Simulation summary

* La<sub>6</sub>Ni<sub>6</sub>P<sub>17</sub> (I-43m): r²SCAN plasma energy 1.59 eV, RMS Fermi velocity 2.85 ×10⁵ m/s, product of resistivity and mean free path 58.1 ×10⁻¹⁶ Ω m²
* Cu<sub>2</sub>SnTe<sub>3</sub> (Imm2), +1.6% biaxial strain in the (001) plane: r²SCAN longest center-to-vertex distance in the Te coordination polyhedron 2.874 Å, perpendicular strain ε<sub>⊥</sub> along the (001) normal -1.909 %
* GaMgPtZr (F-43m): r²SCAN DOS at the Fermi level 0.37 per eV per atom
* HfRu<sub>2</sub>Si (Fm-3m): r²SCAN+rVV10 heat of formation -0.85 eV/atom
* CuGe<sub>4</sub>MnSc<sub>2</sub> (Amm2): SevenNet-l3i5 (machine-learned potential) lowest ω<sub>opt</sub>(Γ) (< 0 if imaginary) 39.46 cm-1
* cubic Ho<sub>2</sub>O<sub>3</sub>: r²SCAN m*<sub>DOS</sub> (electrons) 0.49 m0, conduction-band effective DOS at 300 K 8.5e+18 cm⁻³, energy separation to the next conduction band 0.69 eV, effective mass of holes 4.3 m0, effective hole mass for density of states calculations 13 m0, effective valence band density of states (300 K) 1.1e+21 cm⁻³
* Co<sub>5</sub>Ga<sub>4</sub>Mg (P4/mmm): r²SCAN (remark: metallic, and in good metals electrons carry most of the heat) B/G ratio 1.43, speed of sound (longitudinal) 5.55 km/s, v<sub>t</sub> 3.34 km/s, average sound velocity 3.69 km/s, Debye temperature 478 K, κ<sub>L</sub>,min 1.3 W m-1 K-1
* 8H-SZn, at 6 GPa: r²SCAN lowest ω<sub>opt</sub>(Γ) (< 0 if imaginary) 32.63 cm-1, κ<sub>l</sub>,avg (300 K) 30.23 W m-1 K-1, κ<sub>ph</sub>(300 K) perpendicular to the c axis 31.96 W m-1 K-1, c-axis lattice thermal conductivity at 300 K 26.77 W m-1 K-1, κ<sub>l</sub>,avg (300 K, no isotope scattering) 35.02 W m-1 K-1 [observed: SZn (cubic, F-43m) at ambient pressure: thermal conductivity = 0.27 W/(cm K) (300 K); SZn (wurtzite, P63mc) at ambient pressure: thermal conductivity = 27 W/(m K) (in the basal plane); SZn (zincblende, F-43m) at ambient pressure: thermal conductivity = 26.4 W/(m K) (273 K, natural mineral)]